DFT results

DFT-HSE06 run on RbLiCl2 (P4/nmm, no. 129), neutral lithium self-interstitial, calculated in a cell of 32 atoms finished: calculated width of the largest electronic gap close to E_F = 5.957 eV, calculated electronic gap between occupied and empty levels = 0.000 eV